| Crystal | Space group | Functional | Magnetic moment per formula unit [μB] |
|---|---|---|---|
| NaInO2 | R-3m | r²SCAN | 0.00 |